Pb2Si5C in Cmm2
functional: LAK
unit-cell volume (16 atoms): 356.6 Å³

HfNb₂Si₂C₅ in R3m
functional: r2SCAN+SOC
unit-cell volume (hexagonal axes): 390.4 Å³
number of formula units Z: 3

ScTiZn₂ in Fm-3m
functional: GGA-PBE
unit-cell volume (16 atoms): 275.0 Å³

Te-I
functional: DFT-LDA
unit-cell volume (3 atoms): 94.35 Å³

MgCu₈ in I4/mmm
functional: r²SCAN
unit-cell volume: 217.3 Å³
number of formula units Z: 2

Li₄NH in I4₁/a
functional: GGA-PBEsol
unit-cell volume (24 atoms): 227.3 Å³

Sr₂Ni₂SnSi₃ in Cm
functional: SevenNet-0 (machine-learned potential)
unit-cell volume: 642.3 Å³
number of formula units Z: 4

Mg6SeS5 in C2/m
functional: r²SCAN
unit-cell volume (Z = 2): 434.2 Å³